Simulation summary

Within revTPSS, Ge3SeTe2 (I4/mmm, tetragonal) is found to have a formation energy per atom of -0.13 eV atom⁻¹. Within r2SCAN+rVV10, C20H14F2N2 (P2_1/c, monoclinic) is found to have an effective hole mass along the ab-plane normal of 0.27 m_0 and a hole effective mass along a of 2.6 m_0. AgMgAlCl6 (P-31c, trigonal) was studied in r²SCAN, where its calculated band gap Eg equals 3.72 eV. Sn_Se in orthorhombic SnSe (Pnma, orthorhombic) (under the most favorable growth conditions for the defect) was studied in r2SCAN+rVV10 with HSE06 band edges (remark: further charges may be stable), where its formation energy (charge -2, Fermi level at VBM) equals 2.88 eV.